With r2SCAN, we obtain for Ti2Ag in Cmcm an average Ti Bader charge of 0.46 e and an average Ag Bader charge of -0.93 e.
With r2SCAN, we obtain for Pt4Ag in No. 71 an average Pt Bader charge of -0.07 e and an average Ag Bader charge of 0.28 e.
Calculations on NaNpSe2 in R-3m with r2SCAN+rVV10 yield an average Na Bader charge of 0.86 e, an average Np Bader charge of 1.78 e and an average Se Bader charge of -1.32 e.
With r2SCAN, we obtain for HgBeS2 in No. 122 an average Hg Bader charge of 0.60 e, an average Be Bader charge of 1.68 e and an average S Bader charge of -1.14 e.
Calculations on EuPd3Al2 in No. 191 with r2SCAN yield an average Eu Bader charge of 1.36 e, an average Pd Bader charge of -1.50 e and an average Al Bader charge of 1.57 e.
Calculations on Sc4RuPt2 in No. 166 with r2SCAN yield an average Sc Bader charge of 1.56 e, an average Ru Bader charge of -1.37 e and an average Pt Bader charge of -2.44 e.
With r2SCAN, we obtain for BaMnRuAs2 in No. 119 an average Ba Bader charge of 1.31 e, an average Mn Bader charge of 0.75 e, an average Ru Bader charge of -0.25 e and an average As Bader charge of -0.90 e.
With r2SCAN, we obtain for HoAsS in Pnma an average Ho Bader charge of 1.87 e, an average As Bader charge of -0.55 e and an average S Bader charge of -1.33 e.